With DFT-r2SCAN, we obtain for Mg3V2O8 (R-3m) a hole mass (in the ab plane) of 6.8 m_e and a hole mass (along c) of 1.6 m_e.
Calculations on SrLaAuTe3 (Pnma) with r2SCAN+rVV10 yield a hole mass (along b) of 0.26 m_e, a hole mass (along a) of 1.1 m_e and a hole mass (along c) of 1.7 m_e.
Calculations on iron tungstate (Cmmm) with r2SCAN+U yield a hole mass (along c) of 0.64 m_e and a hole mass (along b) of 0.69 m_e.
Calculations on NH4SCN (P2_1/c) with r2SCAN+rVV10 yield a hole mass (at 7° from a) of 2.1 m_e, a hole mass (along b) of 5.3 m_e and a hole mass (at 7° from the normal to the ab plane) of 7.3 m_e.
With DFT-r2SCAN, we obtain for CdO6PaTa (P-31c) a hole mass (in the ab plane) of 2.1 m_e and a hole mass (along c) of 2.5 m_e.
Calculations on Ca3SnBr8 (R-3m) with r2SCAN+rVV10 yield a hole mass (in the ab plane) of 2.0 m_e.
Calculations on Cl5CoGd4 (C2/m) with r2SCAN+rVV10 yield a hole mass (along c) of 1.4 m_e and a hole mass (along b) of 1.6 m_e.
Calculations on CdFH (Fmmm) with r2SCAN+rVV10 yield a hole mass (along c) of 0.12 m_e, a hole mass (along a) of 0.77 m_e and a hole mass (along b) of 1.4 m_e.